{"compound": "Pb₃CdS₄", "space_group": "Amm2", "method": "rev-vdW-DF2", "electron effective mass [mₑ]": 0.17}
{"compound": "hexagonal lanthanum oxide", "space_group": "P3̄m1", "system": "pair made of a strontium-for-lanthanum substitution and an oxygen vacancy defect (Sr_La–Vac_O)", "method": "DFT (r2SCAN)", "binding energy Eb (positive = bound) for (Sr_La–Vac_O)⁺ from Sr_La⁻ + Vac_O²⁺ [eV]": 0.38, "binding energy Eb (positive = bound) for (Sr_La–Vac_O)⁰ from Sr_La⁻ + Vac_O⁺ [eV]": 0.20, "binding energy Eb (positive = bound) for (Sr_La–Vac_O)⁻ from Sr_La⁻ + Vac_O⁰ [eV]": 0.00, "binding energy Eb (positive = bound) for (Sr_La–Vac_O)³⁻ from Sr_La⁻ + Vac_O²⁻ [eV]": -0.30}